| Compound | Method | Remark | Highest-frequency Γ mode without LO–TO splitting [cm-1] |
|---|---|---|---|
| half-Heusler MgPdSb | r2SCAN | without LO-TO splitting | 220 |